[r2SCANh] Ba2LuNbO6 (I4/m, no. 87): volume of the conventional unit cell (Z = 2) = 293.2 Å³
[r2SCAN+rVV10] Th2COTe (P3m1, no. 156): volume of the conventional unit cell = 111.2 Å³, number of formula units Z = 1
[PBEsol+U] LaNiRuGe2 (I-4m2, no. 119): volume of the conventional unit cell (10 atoms) = 176.7 Å³
[AM05] Ti2IrNi3 (R-3m, no. 166): volume of the conventional unit cell (hexagonal axes) = 231.4 Å³, number of atoms in the cell = 18, volume per atom = 12.86 Å³
[r2SCAN meta-GGA] titanium(III) oxide (Fddd, no. 70): volume of the conventional unit cell (80 atoms) = 845.6 Å³
[DFT (PBEsol)] Zn2Cd2SSeTe2 (Pm, no. 6): volume of the conventional unit cell (16 atoms) = 434.0 Å³, volume per atom = 27.13 Å³
[r2SCAN+D3(BJ)] ordered Ga2Se1.5Te1.5 (Cm, no. 8): volume of the conventional unit cell (20 atoms) = 545.7 Å³
[PET-OMAD-S (machine-learned potential)] InGaBAlSb4 (Pm): volume of the conventional unit cell = 216.7 Å³, number of formula units Z = 1
[r2SCAN+rVV10] Sn2(PO4)F (P21/c, no. 14): volume of the conventional unit cell = 517.4 Å³, number of atoms in the cell = 32
[r2SCAN meta-GGA] Ta2Ru2NiCo3 (C2/m, no. 12): volume of the conventional unit cell (16 atoms) = 204.6 Å³
[r2SCAN+rVV10] HgSi2O4 (P6/mmm, no. 191): volume of the conventional unit cell (Z = 2) = 213.9 Å³
[r2SCAN meta-GGA] V2Si2O7 (C2/m, no. 12): volume of the conventional unit cell (Z = 2) = 234.1 Å³
[r2SCAN meta-GGA] AlWMoNi (F-43m, no. 216): volume of the conventional unit cell = 226.6 Å³, number of atoms in the cell = 16
[PET-OMAD-S (machine-learned potential)] Al2Ga2N3As (Cm): volume of the conventional unit cell (16 atoms) = 214.1 Å³, volume per atom = 13.38 Å³
[r2SCAN+rVV10] FrZnCmS3 (Cmcm, no. 63): volume of the conventional unit cell (24 atoms) = 678.2 Å³
[DFT-LDA] AlB3P2Bi2 (Cmm2, no. 35): volume of the conventional unit cell = 276.3 Å³, number of formula units Z = 2, volume per atom = 17.27 Å³